Simulation summary

r²SCAN gives Pd2Al (Pnma, No. 62) a bulk modulus of 175 GPa.